DFT results

Calculations on Li7Sn2 (Cmmm) with r²SCAN+rVV10 yield a volume of the conventional unit cell of 636.4 Å³ and a number of atoms in the cell of 36.
With GGA-PBEsol, we obtain for Al2CoCu (P4/mmm) a unit cell volume (Z = 1) of 48.55 Å³.